Calculations on MoZr5N6 (space group P-6m2) with PBEsol yield a V/N of 11.4 Å^3/atom.
Calculations on NaLi2Rh3O6 (space group C2/m) with PBEsol yield a V/N of 9.8 Å^3/atom.